Calculated properties

## BaTaSe3 in P63/mmc
PBE results
theoretical band gap: 0.0 eV